DFT results

r²SCAN shifted to the HSE06 gap run on tetragonal Sr2Fr3F7 (I4/mmm, no. 139) finished: photon energy at which the direct absorption coefficient reaches 1 μm⁻¹ = 7.47 eV, computed optical absorption onset relative to Eg = 0.20 eV, photon energy at which the direct absorption coefficient reaches 10 μm⁻¹ = 8.85 eV, direct absorption coefficient at 589 nm = 0.00 per μm, ideal solar cell efficiency η (thickness L = 0.5 μm, direct absorption) = 0.0 %
HSE06 run on 6H-PbI2 finished: computed energy band gap = 2.94 eV [experiment: PbI2 (hexagonal, P-3m1): band gap = 2.32 eV (298 K)]
GGA-PBEsol run on Cd3S2Te (P63mc), (10-10) surface, 7.4 Å film finished: surface EA = 4.26 eV
r²SCAN run on tetragonal GaIr2Mn4Si (P-4m2, no. 115) finished: spin contribution to the total magnetic moment with SOC = 0.94 μB per formula unit
r²SCAN run on orthorhombic ZnAu2Mg2 (Immm, no. 71) finished: spectral reflectance R(λ) at 450 nm = 72 %, spectral reflectance R(λ) at 550 nm = 64 %, spectral reflectance R(λ) at 633 nm = 65 %, spectral reflectance R(λ) at 650 nm = 66 %
PBEsol+DMFT at 600 K with a fixed double counting, paramagnetic run on hexagonal AlMn2NbC2 (P63/mmc, no. 194), double counting: fixed, bands: pbesol, kelvin: 600 finished: charge gap of the paramagnetic DMFT solution = 0.0 eV, effective mass enhancement from dynamical mean-field theory = 2.63, linear specific-heat coefficient γ (DMFT, per f.u.) = 43.4 mJ/(mol K²), largest long-lived local moment along one axis in paramagnetic DMFT = 1.21 μB, maximum instantaneous local moment along a single axis (DMFT) = 2.24 μB
r²SCAN+rVV10 run on cubic Ca3AsCl3 (Pm-3m, no. 221), at 600 K finished: phonon thermal conductivity = 1.9 W/mK, lattice thermal conductivity without isotope scattering = 1.9 W/mK, lattice thermal conductivity of a polycrystal with 100 nm grains = 1.5 W/mK, lattice component of thermal diffusivity = 1.3 mm²/s, CV = 1.53 MJ/(m³ K), heat-capacity-weighted phonon–phonon linewidth in per cent of frequency = 7.9
HSE06 run on monoclinic TiPO4F (C2/c, no. 15) finished: computed direct gap Eg^dir = 4.42 eV, computed band-gap energy (incl. SOC) = 4.30 eV